Computed values

We ran MACE-MPA-0 (machine-learned potential) on Ag1 Mo1 Ni2 [Pmm2] (remark: without LO-TO splitting) and found that its highest-frequency Γ mode without LO–TO splitting is 219 1/cm.
When Mo8 Pd1 [I4/mmm] is calculated with MACE-MPA-0 (machine-learned potential) (remark: without LO-TO splitting), the highest-frequency Γ mode without LO–TO splitting is 228 1/cm.